Calculated properties

According to r²SCAN+D3(BJ), NbSnS₄ [P-3m1] has a volume of the conventional unit cell (Z = 1) of 126.3 Å³.
According to CHGNet 0.3.0 (machine-learned potential), TlGeI₃ [R3m] has a unit cell volume (hexagonal axes) of 852.4 Å³ and a number of formula units Z of 3.